r²SCAN run on MoS2 (molybdenum sulfide) in P42/mnm finished: unit-cell volume = 110.9 Å³, number of formula units Z = 2
r²SCAN run on FeBO3 in P6322 finished: unit-cell volume = 91.00 Å³, number of atoms in the cell = 10
PET-OMAD-S (machine-learned potential) run on W3GeSi5 in Cm finished: unit-cell volume = 245.4 Å³, number of formula units Z = 2
r2SCAN+rVV10 run on GeTeS in Cc finished: unit-cell volume (Z = 4) = 350.6 Å³